First-principles data

Cl₄W (space group C2/m) / r²SCAN+U+rVV10 (remark: in its own antiferromagnetic order) / magnetic moment 0.00 μB/formula unit
BaCoCrF₇ (space group C2/c) / PBE+U / magnetic moment 0.00 μB/formula unit